According to DFT-r2SCAN, Co6Fe3Mn2Ge (Immm) has an incompressibility of 209 GPa.
At the DFT-r2SCAN level, Ta5Ti3 (P-4m2) shows an incompressibility of 168 GPa.
At the DFT-r2SCAN level, Ga3Ir2La (Cmcm) shows an incompressibility of 135 GPa.
According to DFT-PBEsol, Sc3AlO6 (R3) has an incompressibility of 193 GPa.
According to DFT-PBEsol, Tc4Mo3Ge (Im-3m) has an incompressibility of 289 GPa.
According to r2SCAN+U, NaV2O5 (Pmn21) has an incompressibility of 57 GPa.
At the DFT-r2SCAN level, ZnNiNb2 (P4/mmm) shows an incompressibility of 174 GPa.
At the DFT-r2SCAN level, CuAu2Zn (P4/mmm) shows an incompressibility of 147 GPa.